DFT results

FeP3O9 in P-1; DFT-HSE06; theoretical least direct gap 3.47 eV
AlKAs2O7 in P-1; DFT-HSE06; theoretical least direct gap 5.52 eV; theoretical band gap with spin-orbit coupling 5.45 eV